DFT results

We ran DFT-r2SCAN on intermetallic Li2Co3Al4 (I4/mmm) and found that its volume of the conventional unit cell (Z = 2) is 234.5 Å³.
We ran r2SCAN+rVV10 on the silver titanium niobium sulfide Ag2TiNbS4 (P2_1/m) and found that its volume of the unit cell (Z = 2) is 308.8 Å³.
When Ba4Nb2WMoO12 (I41/amd) is calculated with DFT-r2SCAN, the cell volume is 1090 Å³, the number of atoms in the cell is 80 and the volume per atom is 13.63 Å³.
When V2S5 (I4/mmm) is calculated with PET-OMAD-S (machine-learned potential), the volume of the unit cell is 394.8 Å³ and the number of atoms in the cell is 14.